First-principles data

FGaSe [No. 58] / r²SCAN+D3(BJ) / conduction-band effective mass 0.27 m0
Cs3Pb2PaS6 [C2/m] / r²SCAN+rVV10 / conduction-band effective mass 21.00 m0
RuP4 [C2221] / r²SCAN / conduction-band effective mass 0.33 m0
Hf2O8SiZr [No. 35], constrained to the Hf2TiSiO8 lattice / mBJ / conduction-band effective mass 1.20 m0
corundum-type In2O3 [No. 167], [0001]–[1-100] shear strain: +0.75% / PBEsol (remark: doubtful: the differences between the cells may be largely numerical noise or rounding) / conduction-band effective mass 0.15 m0; vs experimental value: unstrained In2O3 (Ia-3): electron mass 0.3 m_e (crystalline)
Ca6N6OW2 [No. 148], at a pressure of 9 GPa / mTASK / conduction-band effective mass 1.29 m0
Br6In2ScTl [No. 148] / r²SCAN+rVV10 / conduction-band effective mass 1.20 m0
CsF6GeK [No. 149] / r²SCAN / conduction-band effective mass 0.62 m0
orthorhombic AgTaO3 [Cmcm] / r²SCAN / conduction-band effective mass 0.47 m0
RbTbCdTe3 [Cmcm] / r²SCAN+rVV10 / conduction-band effective mass 0.55 m0
Cl6CsInMg [No. 149] / r²SCAN+rVV10 / conduction-band effective mass 0.97 m0
B2Nb3O12Rb3 [No. 157] / r²SCAN / conduction-band effective mass 0.83 m0
C18H8N4O2 [C2/m] / vdW-DF3-opt2 (remark: doubtful) / conduction-band effective mass 1.31 m0
LaMoN3 [No. 161] / r²SCAN / conduction-band effective mass 0.82 m0
Ag2SnF6 [P21/c] / r²SCAN / conduction-band effective mass 0.55 m0
CsNaVF2Br4 [I-4m2] / PBEsol (remark: doubtful) / conduction-band effective mass 6.71 m0
C6H5K2NaO7 [No. 2] / r²SCAN+rVV10 / conduction-band effective mass 2.30 m0
AgLi3Pu2Se6 [No. 12] / r²SCAN / conduction-band effective mass 12.00 m0
KLiTlSb [R3m] / PBEsol (remark: doubtful: the gap is so narrow that the bands may be inverted) / conduction-band effective mass 0.27 m0
cubic perovskite Br3CdCs [No. 221] / r²SCAN+rVV10 / conduction-band effective mass 0.20 m0
F6NiRb2Zn [No. 225] / r²SCAN+U / conduction-band effective mass 2.80 m0
CeCs3Pu2Se6 [No. 12] / r²SCAN+rVV10 / conduction-band effective mass 19.00 m0
BiCdHSr [No. 129] / r²SCAN / conduction-band effective mass 0.21 m0
CrGeMoO6 [No. 102] / r²SCAN+U / conduction-band effective mass 2.70 m0
C2H5N4O3PZn [No. 14] / r²SCAN+rVV10 / conduction-band effective mass 9.70 m0
AtI7Sn4 [No. 8] / r²SCAN / conduction-band effective mass 0.32 m0
SeZn [No. 136], under biaxial strain of +1.5% in the (100) plane, other dimensions fixed / r²SCAN / conduction-band effective mass 0.13 m0; vs experimental value: unstrained SeZn (F-43m): electron mass 0.16 m_e (zone-centre band edge, estimated for 0 K)
Rb3SbTe3 [No. 160] / r²SCAN / conduction-band effective mass 0.57 m0
O2S2SnSr2 [No. 12] / r²SCAN / conduction-band effective mass 0.72 m0
C4H8N3O4P [No. 1], at a pressure of 1.5 GPa / r²SCAN+D3(BJ) (remark: doubtful) / conduction-band effective mass 2.50 m0
Cl18K2Zr7 [No. 2] / r²SCAN+rVV10 / conduction-band effective mass 4.80 m0
ordered AlAs0.8Sb0.2 [No. 82], uniaxial [001] strain of +2.25% / PBEsol / conduction-band effective mass 0.32 m0